Compound, Space group, Case, Functional, "Defect formation energy E_f (EF at midgap, most favorable chemical potentials) [eV]", "Formation energy of the interstitial with the Fermi level at midgap, referenced to the pure element [eV]"
Ga2Al4O9, P-3c1, C interstitial, "the study of a defect (r²SCAN, against HSE06's band edges)", 6.26, 6.26